Simulation summary

According to r2SCAN meta-GGA, MnAg2BaO6 (space group P-1, triclinic) has an E_form of -1.32 eV/atom.
At the r2SCAN meta-GGA level, CaY3H8 (space group Pm-3m) shows an E_form of -0.75 eV/atom.
At the r2SCAN+rVV10 level, Bi2InCu3 (space group Cmcm, orthorhombic) shows an E_form of 0.09 eV/atom.
At the r2SCAN+rVV10 level, MoIr2O7 (space group P21/c, monoclinic) shows an E_form of -1.37 eV/atom.
According to r2SCAN meta-GGA, Sr4ScTi3O12 (space group Im-3m) has an E_form of -3.35 eV/atom.
According to DFT (PBE), SnBa2CsS4Cl (space group P21/c, monoclinic) has an E_form of -1.59 eV/atom.
According to MACE-MPA-0 (machine-learned potential), Ba2Sb2O7 (space group C2/m, monoclinic) has an E_form of -2.07 eV/atom.
According to DFT-LDA, Sn2TeO6 (space group P-31m, trigonal) (remark: doubtful: it includes the strain energy of another functional's geometry) has an E_form of -1.51 eV/atom.
According to r2SCAN meta-GGA, Cu2Co6Ti7Sb8 (space group Imm2, orthorhombic) has an E_form of -0.53 eV/atom.
According to DFT-LDA, Zr3N4 (space group R-3m, rhombohedral) (remark: doubtful: it includes the strain energy of another functional's geometry) has an E_form of -2.14 eV/atom.
At the r2SCAN meta-GGA level, AmPa2O6 (space group P-3m1, trigonal) shows an E_form of -3.81 eV/atom.
At the optB86b-vdW level, Pd2LaMgGe2 (space group P-3m1, trigonal) (remark: doubtful: it includes the strain energy of another functional's geometry) shows an E_form of -0.80 eV/atom.
According to r2SCAN meta-GGA, ZrDy2N3 (space group P-3m1, trigonal) has an E_form of -2.00 eV/atom.
At the r2SCAN meta-GGA level, SrLaO4 (space group C2/m) (C2/m order with 64% unlike pairs) shows an E_form of -2.49 eV/atom.
At the HSE06 hybrid DFT level, Sr3CaS4 (space group P4/mmm) shows an E_form of -2.29 eV/atom.
Experiment gives BaB6 (Pm-3m) a formation enthalpy of -79.6 kcal/mol, or -0.493 eV/atom (298 K). According to BEEF-vdW, BaB6 (space group Pm-3m, cubic) has an E_form of -0.45 eV/atom.